Computed values

crystal & space group & system & functional & result \\
\hline
Mg2AsCl & R3m, #160 & (11-20) facet, 4.4 Å thin film & PBE+D3 & surface electron affinity (EA) 3.63 eV \\
LuAuIn & P-6m2 & - & r2SCAN & ρ 12.15 g/cc; energy relative to competing phases 100 meV atom⁻¹; energy of cohesion 4.08 eV per atom; DOS at the Fermi level 0.32 per eV per atom \\
ScHO2 & Cmc2_1, #36 & 2D form, 3-layer & PET-MAD-S 1.6+D3(BJ) (machine-learned potential) & energy of cleavage 0.94 J m-2 \\
Nb9Se & P4/mmm, #123 & - & r2SCAN+rVV10 & enthalpy of formation -0.09 eV per atom \\